compound, space group, case, functional, remark, result, lab value
AlBAs2, P-4m2, -, PBEsol, doubtful, "lattice thermal conductivity at 300 K, averaged over x, y and z 73.43 W m-1 K-1; in-plane (⊥ c) lattice thermal conductivity at 300 K 79.53 W m-1 K-1; Tr(κ_L)/3 at 300 K with zero isotopic mass variance 74.49 W m-1 K-1", -
NaTaN2, R-3m, -, r²SCAN+rVV10, -, modulus of rigidity 111 GPa; tensile modulus 267 GPa, -
RuP3, Im-3, -, r2SCAN, -, ΔE_f -0.43 eV per atom, -
Gd2CuO4, I4/mmm, -, r²SCAN+rVV10, -, maximum magnetic moment on an individual atom 6.84 μ_B; μ_0M_s 0.00 T; magnetic energy difference ΔE = E_other − E_FM (lowest-energy other order) -27 meV per magnetic atom, -
Cs2BeMn2Te4, Ibam, -, r²SCAN+rVV10, -, density 5.01 g/cm^3; signed distance to the hull of all other phases (positive above) 3 meV atom⁻¹; E_coh 3.38 eV per atom, -
B-doped Si (10^15.3 cm⁻³) grown at 1100 °C, -, -, VASP (PBEsol), an upper limit, log10 of the compensating charge concentration in cm⁻³ 12, -
zinc-blende CdTe, F-43m, +1.5% uniaxial strain along [001], PBEsol, -, average electron effective mass 0.05 m_0, "unstrained CdTe (zincblende, F-43m): electron mass = 0.1 m_e"
Ir6GeP2, P-3m1, -, r2SCAN, -, ΔE_f -0.34 eV per atom, -
CsH7, P213, -, r2SCAN, -, cell volume per atom 16.6 Å³ per atom, -
SnGeO4, Pnc2, "neutral Ge(Sn), relative to the pure elements, supercell of 24 atoms", r2SCAN, doubtful: it includes the strain energy of another functional's geometry, defect formation enthalpy ΔH_f 0.43 eV, -
ilmenite CdTiO3, -, -, LDA, -, average electron effective mass 2.09 m_0, -
InBNAs, R3m, -, LDA, -, cell volume per atom 14.4 Å³ per atom, -
Li2Mg2In, R3m, "wavelength: 300, thickness: 10", "PBEsol, for the best-conducting or the mean polarisation", above a zero of ε1 at 1.04 eV that is too damped to count, lowest plasmon energy (best-conducting or mean polarization) 10.59 eV, -
Li2InAl, F-43m, -, PBE, -, total magnetic moment per atom 0.00 Bohr magnetons per atom, -
CaCo2Ge2, I4/mmm, -, r2SCAN, -, ΔE_f -0.40 eV per atom, -
SnSiO4, P-421m, -, PET-MAD-S 1.6 (machine-learned potential), -, cell volume per atom 9.8 Å³ per atom, -